Calculated properties

Formula	Space group	Method	Remark	Atom-averaged self-diffusivity of the melt at the predicted melting point from first-principles molecular dynamics [10⁻⁵ cm²/s]
Sr2Mg12Pb7	P-3, no. 147	ab initio molecular dynamics (r2SCAN, at a learned potential's melting point)	with its light atoms made heavier	2.4